According to DFT-PBEsol, a neutral Rb vacancy (site 2 of 2) in Rb2O (space group R-3m) (24-atom cell, Rb-rich) has a defect formation enthalpy ΔH_f of 1.94 eV.
At the DFT-PBEsol level, a neutral V_As center (site 1 of 7) in In4GaAl2As7 (space group Cm) (42-atom cell, from the pure elements) (remark: doubtful) shows a defect formation enthalpy ΔH_f of 2.85 eV.
At the r2SCAN+rVV10 level, a neutral Ta_Nb center in TaNbCo3Al3 (space group P4mm) (32-atom cell, from the pure elements) (remark: doubtful: it includes the strain energy of another functional's geometry) shows a defect formation enthalpy ΔH_f of 0.17 eV.
At the optB88-vdW level, a neutral V_Ga center in BaAuGa (space group P2_13) (24-atom cell, from the pure elements) (remark: doubtful: it includes the strain energy of another functional's geometry) shows a defect formation enthalpy ΔH_f of 1.43 eV.
At the MACE-MPA-0 (machine-learned potential) level, a neutral Ni vacancy (site 3 of 3) in Ni3Si (space group I4/mmm) (32-atom cell, Ni-rich) shows a defect formation enthalpy ΔH_f of 1.05 eV.
At the r2SCAN+SOC level, a neutral Mg_Pt center (site 3 of 5) in Mg3Pt12Ag (space group P4/mmm) (32-atom cell, from the pure elements) (remark: doubtful: it includes the strain energy of another functional's geometry) shows a defect formation enthalpy ΔH_f of -0.79 eV.
At the DFT-HSE06 level, a neutral V_Al center (next to 12 Al, 1 Fe and 1 La) in LaFeAl11 (space group P-1) (26-atom cell, from the pure elements) (remark: doubtful: it includes the strain energy of another functional's geometry) shows a defect formation enthalpy ΔH_f of 0.93 eV.
According to r2SCAN+U, a neutral V_P center in Mn2(PO4)Cl (space group Pna2_1) (P-rich) has a defect formation enthalpy ΔH_f of 10.87 eV.
At the DFT-r2SCAN level, a neutral Vac_C center in TiVGaC (space group Pnma) (C-rich) shows a defect formation enthalpy ΔH_f of 3.30 eV.
At the SevenNet-l3i5 (machine-learned potential) level, a neutral Si-on-Fe antisite in MnFeSi2 (space group P21) (32-atom cell, from the pure elements) shows a defect formation enthalpy ΔH_f of 1.00 eV.
At the DFT-PBEsol level, a neutral Ge_Al center in Y3IrAl3SnGe (space group P3) (27-atom cell, from the pure elements) shows a defect formation enthalpy ΔH_f of 0.66 eV.
At the r2SCAN+U level, a neutral V_O center in Sr12Fe7WO28 (space group P4mm) (O-rich) shows a defect formation enthalpy ΔH_f of 0.57 eV.
At the DFT-r2SCAN level, a neutral V_O center in Na6ScNb3Si6O24 (space group P1) (O-rich) shows a defect formation enthalpy ΔH_f of 5.66 eV.
According to DFT-r2SCAN, a neutral V_Al center in low-temperature Mn4Al11 (site 2i at 0.07 0.84 0.32, Al-rich) has a defect formation enthalpy ΔH_f of 1.07 eV.
At the GAM level, a neutral Cu interstitial in Ti4Pt4GeSi3 (space group I-42m) (24-atom cell, from the pure elements) shows a defect formation enthalpy ΔH_f of -0.34 eV.
At the DFT-PBEsol level, a neutral V_Ti center in Ti2Ir3Pt3 (space group Pmmm) (32-atom cell, from the pure elements) shows a defect formation enthalpy ΔH_f of 4.67 eV.
At the r2SCAN+rVV10 level, a neutral Te vacancy in α-MnTe (space group P63/mmc) (Te-rich) shows a defect formation enthalpy ΔH_f of 3.33 eV.
According to SCAN+rVV10, a neutral Ga-on-In antisite (site 1 of 4) in In4Ga2Se5S (space group P3m1) (36-atom cell, from the pure elements) (remark: doubtful: it includes the strain energy of another functional's geometry) has a defect formation enthalpy ΔH_f of 0.02 eV.
At the DFT-r2SCAN level, a neutral V_Ti center in Ti3Zn3N (space group Fd-3m) (Ti-rich) shows a defect formation enthalpy ΔH_f of 3.11 eV.
According to r2SCAN+rVV10, a neutral V_S center in AgScP2S6 (space group P-31c) (S-rich) has a defect formation enthalpy ΔH_f of 1.61 eV.
At the DFT-PBEsol level, a neutral In_Ga center (site 2 of 7) in ordered In0.125Ga0.875As (space group Pm) (32-atom cell, from the pure elements) shows a defect formation enthalpy ΔH_f of 0.33 eV.
According to BEEF-vdW, a neutral S vacancy (site 3 of 3) in Cd8S3Se5 (space group P3m1) (48-atom cell, from the pure elements) (remark: doubtful: it includes the strain energy of another functional's geometry) has a defect formation enthalpy ΔH_f of 2.28 eV.
At the PET-OMAD-S (machine-learned potential) level, a neutral Ga-on-Mg antisite in Mg3Y3Cu2Ga (space group P31m) (27-atom cell, from the pure elements) shows a defect formation enthalpy ΔH_f of -0.84 eV.
At the DFT-HSE06 level, a neutral Si_Co center (12-fold site) in Co6ZrSi4 (space group P-6m2) (33-atom cell, from the pure elements) (remark: doubtful: it includes the strain energy of another functional's geometry) shows a defect formation enthalpy ΔH_f of 0.55 eV.